C2/m TaTe2(20-1) on I-42m Cu2WS4(001); r²SCAN+rVV10 (remark: this method failed a lab check: work of separation); interfacial work of separation 0.26 J m-2
Pd4Si [Cmmm]; r²SCAN; bulk modulus K 176 GPa [measured: Pd4Si (amorphous): bulk modulus = 182 GPa (298 K, derived from measured elastic constants)]
Zr [Fm-3m]; r²SCAN; CIELAB lightness 79; CIELAB a* (+ red, − green) 2; b* value 2; chroma C* 3
Nd2US5 [Pnma]; r²SCAN; elastic stiffness C44 45.4 GPa; elastic stiffness C55 40.1 GPa; elastic stiffness C66 42.5 GPa
Ir2ZnSi [Cmcm]; r²SCAN; volume-normalized absorption cross section of a small nanosphere in water (400–700 nm) 16 μm²/μm³; volume-normalized absorption cross section of a small nanosphere in water (700–1350 nm) 7.3 μm²/μm³
BeHgS2(11-20) [R3m], 9.3 Å thick film; HSE06; specific surface energy 0.1 J m-2
MgAl2O4 spinel [Fd-3m], -0.8% uniaxial strain along [110]; HSE12s; theoretical E_gap 7.6 eV
thallium formate [Pnna], O monovacancy; r²SCAN with HSE06 band edges; 0–0 transition energy for electron capture starting from charge state +2 2.37 eV; Franck–Condon shift for electron capture at charge +2 1.36 eV; emission peak energy for radiative electron capture in charge state +2 1.01 eV; full width at half maximum of the emission band at 300 K for electron capture at charge +2 0.80 eV
Y4GaN5 [Immm]; GGA-PBEsol; theoretical Eg (direct) 0.841 eV
cesium tetrachloroaluminate [Pnma]; r²SCAN+rVV10; bulk modulus K 14 GPa
byströmite (magnesium antimonate); r²SCAN; electron density-of-states effective mass 0.31 mₑ; conduction-band effective DOS at 300 K 4.3e+18 per cm³; gap to the next-higher conduction band 1.97 eV; mh* 1.6 mₑ; m*_DOS,h 1.6 mₑ; effective DOS Nv (T = 300 K) 4.9e+19 per cm³
KLaMo2O8 [P-3m1]; r²SCAN; La NQCC (absolute value) 73.6 MHz; highest ν_NQR(La) 15.8 MHz; electric field gradient Vzz at Mo 0.32 ×10²¹ V/m²; EFG asymmetry (Mo) 0.00; Mo NQCC (absolute value) 0.169 MHz; highest ν_NQR(Mo) 0.051 MHz
C15H10BrClO [P-1]; HSE06; theoretical E_gap 2.9 eV
tungsten difluoride dioxide [Pmc2_1]; r²SCAN+rVV10 (remark: has imaginary modes); lowest phonon frequency ω_min (imaginary shown as negative) -47 cm-1; upper limit of the phonon spectrum 1079 cm-1
MgHfTeO6 [P-31c]; r²SCAN; O 2p orbital occupancy per atom 5.0; centre of gravity of the occupied O 2p states with respect to the top of the valence band -2.20 eV
CaPbTeO6 [P312], constrained to the SrPbTeO6 lattice; r²SCAN; conduction-band effective mass 0.42 mₑ
lithium scandate(001) [I4_1/amd]; r²SCAN; specific surface energy 1.0 J m-2
CuGaTeS [Cc], biaxial ε∥ = +2%, (001) plane; r²SCAN; energy relative to the unstrained structure 4.486 meV/atom; average in-plane stress (σxx + σyy)/2 (tensile > 0) 1.597 GPa
La4CoSi [P-1]; r²SCAN; average Bader volume per La atom 29.7 Å3; average Bader volume per Co atom 22.2 Å3; average Bader volume per Si atom 35.2 Å3
cubic BaZrO3 [Pm-3m], electrons; r²SCAN + spin-orbit coupling; peak relaxation-time-normalized power factor at 300 K 13 ×10¹⁰ W/(m K² s); peak relaxation-time-normalized power factor at 600 K 42 ×10¹⁰ W/(m K² s); peak relaxation-time-normalized power factor at 900 K 80 ×10¹⁰ W/(m K² s)
Fm-3m LaTe(100) on Fm-3m GeTe(100); r²SCAN+rVV10 (remark: this method failed a lab check: work of separation); interfacial work of separation 0.84 J m-2
Zr2NiAs2(10-14) [P6_3/mmc], top layer As, then Zr; r²SCAN; mean of the two principal surface stresses (tension positive) 2.0 N/m
Ni6SiGe [Fm-3m], 1 + 1 superlattice; r²SCAN; electronic DOS in a window of about ±0.4 eV centered on the Fermi energy 0.627 states/eV per atom
Fe4Ni5Al10(120) [I4/m], spin-paired calculation; GGA-PBEsol; specific surface energy 2.2 J m-2